Calculated properties

[r²SCAN+rVV10] Bi2OSe2 in P4/nmm: exfoliation energy normalised by in-plane area = 33.8 meV Å⁻², exfoliation energy = 55 meV/atom, IE (monolayer) = 5.24 eV
[HSE06] Ba6RhAs2Br3 in C2/m, No. 12: calculated band gap = 2.01 eV
[r²SCAN] Sc4GeN3 in P63/mmc, No. 194: Ge-site Vzz = -23.6 ×10²¹ V/m², asymmetry parameter η of the Ge EFG tensor = 0.00, unsigned quadrupole coupling constant (QCC) of Ge = 112 MHz, highest-frequency Ge NQR line = 18.6 MHz
[r²SCAN+U] Ba2NiRhO6 in Fm-3m, No. 225: closest Rh–O contact distance = 1.94 Å, closest Ni–O contact distance = 2.07 Å, closest Ba–O contact distance = 2.84 Å
[r²SCAN] V2NiSi2 in C2/m, No. 12: free-carrier plasma frequency = 1.20 eV, Fermi velocity vF (rms) = 1.66 ×10⁵ m/s, figure of merit ρ0λ = 60.7 ×10⁻¹⁶ Ω m², lowest free-carrier plasma energy = 0.94 eV, max. plasma freq. = 1.55 eV, product of resistivity and electron mean free path along the most favourable axis = 38.9 ×10⁻¹⁶ Ω m²
[rVV10] C4H3Cl2NS in P21/c, No. 14, at a pressure of 6 GPa: electron effective mass m* = 1.13 mₑ
[HSE06] AgLiHgSiSe4 in I-4, No. 82: formation energy from the elements = -0.60 eV per atom
[r²SCAN with HSE06 band edges] InGaN2 in I-42d, Ce on In's site (remark: further charges may be stable): (0/+) defect level above the top of the valence band = 1.29 eV
[r²SCAN] YSc2 in P6/mmm, (10-11) surface: E_vac − EF = 3.22 eV
[r²SCAN] RbOsF6 in R-3m, No. 166: closest Os–F contact distance = 1.89 Å, closest Rb–F contact distance = 2.95 Å
[r²SCAN] Sr2CaPN in P4/mmm, No. 123: bulk elastic modulus = 58 GPa
[r²SCAN+rVV10] 3C-Ag(110)/monoclinic Cu6Sn5(100): work of separation = 1.89 J/m², shortest distance across the interface = 2.59 Å, contact potential difference Φ(film) − Φ(substrate) = -0.370 eV
[r²SCAN] Pd8Zn2P in P4/mmm: reflectance at a wavelength of 450 nm = 57 %, reflectance at a wavelength of 550 nm = 61 %, reflectance at a wavelength of 633 nm = 63 %, reflectance at a wavelength of 650 nm = 63 %
[r²SCAN] Mg3Ni6Si5 in Pmmn, No. 59: abs. cross section per particle volume (small sphere in water, 400–700 nm) = 18 μm²/μm³, abs. cross section per particle volume (small sphere in water, 700–1350 nm) = 6.3 μm²/μm³
[r²SCAN] AuGaSn in F-43m: Im ε_inter at ħω = 0.5 eV = 31, Im ε_inter at ħω = 0.75 eV = 41, Im ε_inter at ħω = 1 eV = 34, Im ε_inter at ħω = 1.25 eV = 25, Im ε_inter at ħω = 1.5 eV = 34, Im ε_inter at ħω = 2 eV = 36
[r²SCAN] Sc6SiSe5 in C2/m, No. 12, (131) surface plane: E_vac − EF = 3.10 eV
[r²SCAN] beta-PbAlO(BO3): number of electrons in occupied 2p states per B atom = 1.1, normalized first moment of the occupied B 2p projected density of states about the VBM = -5.10 eV, number of electrons in occupied 2p states per O atom = 5.0, normalized first moment of the occupied O 2p projected density of states about the VBM = -3.29 eV
[r²SCAN+U] K3ZnMn2F9 in P-3m1, No. 164: average K Bader charge = 0.90 e, average Zn Bader charge = 1.51 e, average Mn Bader charge = 1.64 e, average F Bader charge = -0.83 e
[r²SCAN] Ca2IrN2 in I4/mmm: mean local plus induced spin moment per Ir atom = 0.51 Bohr magnetons
[r²SCAN] La5Sn3 in I4/mcm: bulk elastic modulus = 45 GPa
[r²SCAN+rVV10] Pb(OH)Cl (lead hydroxychloride) in C2/m, No. 12: hull distance = 0.0 meV/atom, cohesive energy per atom = 3.73 eV per atom, volumetric mass density = 6.25 g/cm^3, ΔEf with SOC = -1.253 eV per atom [experimental value: density = 6.28 g/cm³ (paralaurionite, single crystal, calculated from X-ray cell); Pb(OH)Cl (laurionite, Pnma): formation enthalpy = -110.1 kcal/mol]
[r²SCAN+rVV10] Bi2Ge2S5 in Pnma, No. 62: formation energy from the elements = -0.33 eV per atom
[AM05] NbPt3 in I4/mmm, No. 139: mean density of states in a window of roughly ±0.2 eV centred on EF = 0.530 states/eV per atom, mean Fermi speed = 4.555 10⁵ m/s
[r²SCAN] La2Co in C2/m, No. 12, (40-3) surface plane, non-spin-polarized: E_vac − EF = 2.55 eV
[r²SCAN+rVV10] CuAuCdGeTe4 in I-4, No. 82: formation energy from the elements = -0.15 eV per atom
[PBEsol] VW4Ge3 in I4/mcm, +1.5% biaxial strain in the (001) plane (remark: doubtful: the average over energy may be far from the value at the Fermi level itself, and can even change the other way): mean density of states in a window of roughly ±0.4 eV centred on EF = 0.540 states/eV per atom
[r²SCAN] SrNi6Sn6 in Immm: unscreened free-carrier plasma energy ħω_p = 3.16 eV, minimum unscreened plasma energy over polarizations = 2.49 eV, lowest plasmon energy = 15.04 eV, solar absorptance of an opaque sample = 46 %, light transmittance τv of a 10 nm layer = 26 %, width of the hyperbolic frequency range = 0.00 eV
[r²SCAN] Ca2Pd6Zn9 in P6/mmm, No. 191: maximum ρλ over the transport axes = 23.7 ×10⁻¹⁶ Ω m²
[r²SCAN] Sr6Ge in P-3m1, No. 164: largest site-resolved magnetic moment = 0.47 Bohr magnetons, μ_0M_s = 0.00 T, absolute value of the spin polarization at EF = 0.00 %, min(E_non-FM) − EFM = -12 meV per magnetic atom
[r²SCAN] Ca3Rh4Sn4 in I-43m, No. 217: average QTAIM atomic volume of Ca = 15.7 Å3, average QTAIM atomic volume of Rh = 23.4 Å3, average QTAIM atomic volume of Sn = 28.4 Å3
[r²SCAN] YCo4In in F-43m, No. 216: total magnetic moment per atom = 1.08 μ_B/atom
[r²SCAN] PdCuAg in I4mm, No. 107: G-modulus = 39.6 GPa, Young's modulus (Y) = 109 GPa, lateral contraction ratio ν = 0.37, volumetric mass density = 10.6 g/cm^3, bulk modulus of elasticity = 144 GPa, universal anisotropy index (5G_V/GR + KV/KR − 6) = 5.5